DFT results

r2SCAN gives Sr2PdIn2Sn4 (space group I4/mmm) a bulk modulus of 52 GPa.

r2SCAN predicts that Ba10Ta10O21N9 (space group Pmmm) has a partial DOS of Ba 5d states at EF per eV and Ba atom of 0.014, a partial DOS of Ta 5d states at EF per eV and Ta atom of 0.32, a partial DOS of O 2p states at EF per eV and O atom of 0.007 and a partial DOS of N 2p states at EF per eV and N atom of 0.002.

r2SCAN with HSE06 band edges predicts that a sodium monovacancy in NaP (sodium monophosphide) (space group P212121) (crystallographic site 4a located at 0.16, 0.33, 0.78) has an ε(0/-) − Ev of 0.06 eV and an Ec − ε(0/-) of 1.49 eV.

r2SCAN+U gives MgCr2O4 (magnesium chromite) (space group Cmcm) (evaluated at temperature T = 300 K) a lattice thermal conductivity of 12 W m⁻¹ K⁻¹, a monoisotopic lattice thermal conductivity of 12 W m⁻¹ K⁻¹, a lattice thermal conductivity including grain-boundary scattering (100 nm grains) of 7.7 W m⁻¹ K⁻¹, a lattice thermal diffusivity of 3.7 mm²/s, a constant-volume volumetric heat capacity ρc_v of 3.21 MJ/(m³ K) and a mode-heat-capacity-weighted average anharmonic linewidth as a percentage of frequency of 2.3.

rev-vdW-DF2 predicts that Y2SiGe3 (space group C2221) (remark: doubtful: it includes the strain energy of another functional's geometry) has an E_form of -0.56 eV per atom.

HSE06 predicts that KLiVCl6 (space group C2) has a largest magnitude of the magnetisation integrated over one V-centred atomic sphere of 0.95 μB.

r2SCAN gives Sc3Co7Zn2 (space group R-3m) a Co–Co nearest-neighbor distance of 2.42 Å, a first-neighbor distance r(Co–Zn) of 2.49 Å, a first-neighbor distance r(Sc–Co) of 2.78 Å and a first-neighbor distance r(Sc–Zn) of 2.81 Å.

r2SCAN gives SrMg8Pd4 (space group I4/mmm) a shear modulus of elasticity of 24.8 GPa, a Young's modulus (Y) of 66.2 GPa, a Poisson's ratio (μ) of 0.33, a crystal density of 4.60 g/cm3, a bulk modulus of 66.4 GPa and a universal elastic anisotropy index of 2.0.

r2SCAN predicts that LaCuAlSi2 (space group I4mm) has a phonon contribution to the basal-plane electrical resistivity at 300 K of 14.80 μΩ cm, a c-axis ρe-ph at 300 K of 49.09 μΩ cm, a dimensionless electron–phonon coupling λel-ph of 0.426 and a conduction-electron mean free path at 300 K of 10.08 nm.

r2SCAN predicts that YMgInS4 (space group Imma) (evaluated at temperature T = 600 K) has a lattice thermal conductivity of 3.1 W m⁻¹ K⁻¹, a monoisotopic lattice thermal conductivity of 3.1 W m⁻¹ K⁻¹, a lattice thermal conductivity including grain-boundary scattering (100 nm grains) of 1.9 W m⁻¹ K⁻¹, a lattice thermal diffusivity of 1.8 mm²/s, a constant-volume volumetric heat capacity ρc_v of 1.73 MJ/(m³ K) and a mode-heat-capacity-weighted average anharmonic linewidth as a percentage of frequency of 4.4.

r2SCAN gives Co3RhIr4 (space group Pmma) a per-atom electron population of the occupied Co(3d) states of 7.6, a centre of gravity of the occupied Co 3d states with respect to the Fermi energy of -2.93 eV, a per-atom electron population of the occupied Rh(4d) states of 8.2, a centre of gravity of the occupied Rh 4d states with respect to the Fermi energy of -3.49 eV, a per-atom electron population of the occupied Ir(5d) states of 7.9 and a centre of gravity of the occupied Ir 5d states with respect to the Fermi energy of -3.61 eV.

r2SCAN predicts that Co5Cu (space group Amm2) has a computed E_gap of 0.00 eV.

r2SCAN+rVV10 gives C20H14Br4N6O6 (space group P-1) an electron effective mass along [1−11] of 19 m₀ and an effective electron mass at 15° to the [111] direction of 40 m₀.

r2SCAN predicts that MgGeTeO6 (space group P-31c) has a mean net atomic charge of Mg from Bader analysis of 1.79 e, a mean net atomic charge of Ge from Bader analysis of 2.54 e, a mean net atomic charge of Te from Bader analysis of 3.45 e and a mean net atomic charge of O from Bader analysis of -1.30 e.

r2SCAN predicts that LaF3 (space group Pmmn) has an E_form of -4.41 eV per atom. Experiment gives LaF3 (P-3c1) a formation enthalpy of -1732 kJ/mol.

rVV10 predicts that O (oxygen) (space group Cmcm) (at 6 gigapascals) has a frequency of the lowest Γ-point optical mode (negative values denote imaginary frequencies) of 169.6 cm^-1.

r2SCAN+U gives BaFe3(PO4)3(010) surface (space group Imma) (top layer a half layer of O, then a half layer of BaPO2, a half layer of O and FeO2) a Δz of surface O (positive away from the slab center) of -0.20 Å.

PET-OMat-S (machine-learned potential) predicts that Ag5PdAl9 (space group R3) (+2.4% biaxial strain parallel to (10-10)) has an energy relative to the unstrained structure of 7.694 meV atom⁻¹ and a direction-averaged in-plane stress σip (positive for tension) of 2.792 GPa.

r2SCAN predicts that Ca5Ag4Au (space group P4/mmm) has an average volume of calcium atoms by Bader partitioning of 14.8 Å³, an average volume of silver atoms by Bader partitioning of 34.5 Å³ and an average volume of gold atoms by Bader partitioning of 34.8 Å³.

LDA+SOC predicts that Ta2WRu (space group Fm-3m) has a mean atomic volume of 15.7 A^3/atom.

r2SCAN+rVV10 predicts that Na2LiAsSe4 (space group I-4) has an electron DOS effective mass of 0.73 m₀, a conduction band effective density of states Nc at 300 K of 1.6e+19 per cm³, an energy distance from the lowest conduction band to the next of 2.46 eV, an effective mass of a hole (m*h) of 1.2 m₀, a hole DOS mass mdh of 2.0 m₀ and a Nv at 300 K of 7.2e+19 per cm³.

r2SCAN+D3(BJ) gives C20H8N2S4 (space group P21/c) (at 0.5 gigapascals) a computed Eg (direct) of 2.006 eV.

r2SCAN predicts that Ta2RhCu (space group P4mm) has a bare Drude plasma energy of 3.76 eV, a minimum unscreened plasma energy over polarizations of 2.51 eV, a position of the lowest plasmon resonance of 17.26 eV, a solar absorptance αs (opaque) of 44 %, a daylight transmission at 10 nm thickness of 18 % and a width of the hyperbolic region of 0.00 eV.

HSE06+SOC gives conduction-band electrons in MgAl2Te3Se (space group P1) a thermopower at 300 K for a doping level of 1e+18 cm⁻³ of -391 μV/K, a thermopower at 300 K for a doping level of 1e+19 cm⁻³ of -202 μV/K, a thermopower at 300 K for a doping level of 1e+20 cm⁻³ of -92 μV/K and a thermopower at 300 K for a doping level of 1e+21 cm⁻³ of -46 μV/K.